Simulation summary

[the study of a defect (r2SCAN, along one configuration coordinate)] forsterite (magnesium orthosilicate), Na_Mg center: full width at half maximum of the defect emission at 300 K = 0.78 eV, defect Huang-Rhys factor S = 16.6